Zn2Pb3S5 (space group No. 119)
functional: MACE-MPA-0 (machine-learned potential)
cell volume: 571.4 Å³
number of formula units Z: 2

NaSe (space group No. 194)
functional: r²SCAN
cell volume (8 atoms): 201.7 Å³